At the band alignment in G0W0 (on r²SCAN's bands) level, the (10-10) surface of Sc2MoO6 (P321) (against: CdTe) (remark: a learned potential puts a cut that couldn't be used 0.10 J/m² lower) shows a G₀W₀ CBO vs. CdTe at the lowest-energy facet of -0.84 eV, an Ev(CdTe) − Ev (G0W0, lowest-energy facet) of 2.89 eV and a limiting energy barrier from CdTe calculated with one-shot GW of -0.84 eV.